{"compound": "La3Ni2Ru2P4", "space_group": "P-3m1, #164", "method": "r²SCAN", "magnitude of the Ru quadrupole coupling constant [MHz]": 48.9, "highest zero-field quadrupole resonance frequency of the Ru nuclei [MHz]": 14.7}
{"compound": "Ca2InRuO6", "space_group": "C2/m", "method": "r²SCAN", "magnitude of the In quadrupole coupling constant [MHz]": 49.4, "highest zero-field quadrupole resonance frequency of the In nuclei [MHz]": 7.76, "electric field gradient Vzz at Ru [×10²¹ V/m²]": -0.64, "asymmetry parameter η of the Ru EFG tensor": 0.03, "magnitude of the Ru quadrupole coupling constant [MHz]": 7.11, "highest zero-field quadrupole resonance frequency of the Ru nuclei [MHz]": 2.13}
{"compound": "La8Cu2Zn", "space_group": "C2/m", "method": "r²SCAN", "magnitude of the Zn quadrupole coupling constant [MHz]": 4.91, "highest zero-field quadrupole resonance frequency of the Zn nuclei [MHz]": 1.47}
{"compound": "La4Sb2N", "space_group": "I4/mmm, #139", "method": "r2SCAN+rVV10", "magnitude of the N quadrupole coupling constant [MHz]": 2.42, "highest zero-field quadrupole resonance frequency of the N nuclei [MHz]": 1.81}
{"compound": "Rb2PdVS4", "space_group": "Fddd", "method": "r2SCAN+rVV10", "magnitude of the V quadrupole coupling constant [MHz]": 2.85, "highest zero-field quadrupole resonance frequency of the V nuclei [MHz]": 0.571, "electric field gradient Vzz at S [×10²¹ V/m²]": 7.34, "asymmetry parameter η of the S EFG tensor": 0.43, "magnitude of the S quadrupole coupling constant [MHz]": 12.3, "highest zero-field quadrupole resonance frequency of the S nuclei [MHz]": 6.34}
{"compound": "ordered Cs0.5Li0.5ZnH3", "space_group": "C2/c, #15", "method": "r²SCAN", "magnitude of the Li quadrupole coupling constant [MHz]": 0.095, "highest zero-field quadrupole resonance frequency of the Li nuclei [MHz]": 0.051, "electric field gradient Vzz at Zn [×10²¹ V/m²]": -7.96, "asymmetry parameter η of the Zn EFG tensor": 0.43, "magnitude of the Zn quadrupole coupling constant [MHz]": 23.5, "highest zero-field quadrupole resonance frequency of the Zn nuclei [MHz]": 6.81}
{"compound": "HfTaMo", "space_group": "Imma", "method": "r²SCAN", "magnitude of the Ta quadrupole coupling constant [MHz]": 339, "highest zero-field quadrupole resonance frequency of the Ta nuclei [MHz]": 71.7, "electric field gradient Vzz at Mo [×10²¹ V/m²]": 5.25, "asymmetry parameter η of the Mo EFG tensor": 0.27, "magnitude of the Mo quadrupole coupling constant [MHz]": 2.79, "highest zero-field quadrupole resonance frequency of the Mo nuclei [MHz]": 0.827}
{"compound": "CuAlSeS", "space_group": "I212121", "method": "r²SCAN", "magnitude of the S quadrupole coupling constant [MHz]": 7.81, "highest zero-field quadrupole resonance frequency of the S nuclei [MHz]": 4.16}
{"compound": "Cr3Mn2Ga2", "space_group": "R-3m", "method": "r²SCAN", "magnitude of the Ga quadrupole coupling constant [MHz]": 12.8, "highest zero-field quadrupole resonance frequency of the Ga nuclei [MHz]": 6.39}
{"compound": "RbLaGe(CN2)4", "space_group": "I-4, #82", "method": "r²SCAN", "magnitude of the La quadrupole coupling constant [MHz]": 26.5, "highest zero-field quadrupole resonance frequency of the La nuclei [MHz]": 5.67, "electric field gradient Vzz at Ge [×10²¹ V/m²]": -0.25, "asymmetry parameter η of the Ge EFG tensor": 0.00, "magnitude of the Ge quadrupole coupling constant [MHz]": 1.20, "highest zero-field quadrupole resonance frequency of the Ge nuclei [MHz]": 0.200}
{"compound": "KBeH3", "space_group": "P2_1/c, #14", "method": "r²SCAN", "magnitude of the Be quadrupole coupling constant [MHz]": 0.860, "highest zero-field quadrupole resonance frequency of the Be nuclei [MHz]": 0.447}
{"compound": "Ba4ZrAs4", "space_group": "P4_2/nmc, #137", "method": "r2SCAN+rVV10", "magnitude of the Zr quadrupole coupling constant [MHz]": 5.92, "highest zero-field quadrupole resonance frequency of the Zr nuclei [MHz]": 1.78, "electric field gradient Vzz at As [×10²¹ V/m²]": -5.29, "asymmetry parameter η of the As EFG tensor": 0.83, "magnitude of the As quadrupole coupling constant [MHz]": 39.8, "highest zero-field quadrupole resonance frequency of the As nuclei [MHz]": 22.1}
{"compound": "CsFe2GeI8", "space_group": "P1", "method": "r2SCAN+U+rVV10", "magnitude of the Ge quadrupole coupling constant [MHz]": 7.89, "highest zero-field quadrupole resonance frequency of the Ge nuclei [MHz]": 1.22}
{"compound": "Cs3In(SO4)3", "space_group": "R3c, #161", "method": "r²SCAN", "magnitude of the In quadrupole coupling constant [MHz]": 5.66, "highest zero-field quadrupole resonance frequency of the In nuclei [MHz]": 0.943, "electric field gradient Vzz at S [×10²¹ V/m²]": 3.03, "asymmetry parameter η of the S EFG tensor": 0.97, "magnitude of the S quadrupole coupling constant [MHz]": 5.08, "highest zero-field quadrupole resonance frequency of the S nuclei [MHz]": 2.91}
{"compound": "Sr3ScTa2O9", "space_group": "P-3m1, #164", "method": "r²SCAN", "magnitude of the Ta quadrupole coupling constant [MHz]": 74.2, "highest zero-field quadrupole resonance frequency of the Ta nuclei [MHz]": 15.9}
{"compound": "Mg2CoIrAs2", "space_group": "Ibam", "method": "r²SCAN", "magnitude of the Co quadrupole coupling constant [MHz]": 15.0, "highest zero-field quadrupole resonance frequency of the Co nuclei [MHz]": 2.93, "electric field gradient Vzz at As [×10²¹ V/m²]": -11.7, "asymmetry parameter η of the As EFG tensor": 0.01, "magnitude of the As quadrupole coupling constant [MHz]": 88.1, "highest zero-field quadrupole resonance frequency of the As nuclei [MHz]": 44.0}
{"compound": "Han purple (BaCuSi2O6)", "space_group": "I4_1/acd, #142", "method": "r2SCAN+U", "magnitude of the Cu quadrupole coupling constant [MHz]": 29.9, "highest zero-field quadrupole resonance frequency of the Cu nuclei [MHz]": 15.0, "electric field gradient Vzz at Si [×10²¹ V/m²]": -2.81, "asymmetry parameter η of the Si EFG tensor": 0.78}
{"compound": "Sc4BBr3Cl2", "space_group": "C2/m", "method": "r²SCAN", "magnitude of the Cl quadrupole coupling constant [MHz]": 1.70, "highest zero-field quadrupole resonance frequency of the Cl nuclei [MHz]": 0.870}
{"compound": "Zr3Mn2Al", "space_group": "P4/mmm", "method": "r²SCAN", "magnitude of the Al quadrupole coupling constant [MHz]": 7.42, "highest zero-field quadrupole resonance frequency of the Al nuclei [MHz]": 2.23}
{"compound": "Gd2Zn6Ge3", "space_group": "P-62m, #189", "method": "r²SCAN", "magnitude of the Ge quadrupole coupling constant [MHz]": 17.5, "highest zero-field quadrupole resonance frequency of the Ge nuclei [MHz]": 2.89}
{"compound": "Sr2CeTi2O7", "space_group": "I4/mmm, #139", "method": "r2SCAN+U", "magnitude of the Ti quadrupole coupling constant [MHz]": 15.9, "highest zero-field quadrupole resonance frequency of the Ti nuclei [MHz]": 3.34}
{"compound": "RbK2CuF6", "space_group": "P2_1/c, #14", "method": "r²SCAN", "magnitude of the K quadrupole coupling constant [MHz]": 2.12, "highest zero-field quadrupole resonance frequency of the K nuclei [MHz]": 1.21, "electric field gradient Vzz at Cu [×10²¹ V/m²]": 0.63, "asymmetry parameter η of the Cu EFG tensor": 0.14, "magnitude of the Cu quadrupole coupling constant [MHz]": 3.33, "highest zero-field quadrupole resonance frequency of the Cu nuclei [MHz]": 1.67}
{"compound": "KNaLaNbO5", "space_group": "P4/nmm, #129", "method": "r²SCAN", "magnitude of the Na quadrupole coupling constant [MHz]": 1.61, "highest zero-field quadrupole resonance frequency of the Na nuclei [MHz]": 0.807, "electric field gradient Vzz at La [×10²¹ V/m²]": 0.87, "asymmetry parameter η of the La EFG tensor": 0.00, "magnitude of the La quadrupole coupling constant [MHz]": 4.32, "highest zero-field quadrupole resonance frequency of the La nuclei [MHz]": 0.925}
{"compound": "NiRh2Cu", "space_group": "P4mm, #99", "method": "r²SCAN", "magnitude of the Cu quadrupole coupling constant [MHz]": 3.08, "highest zero-field quadrupole resonance frequency of the Cu nuclei [MHz]": 1.54}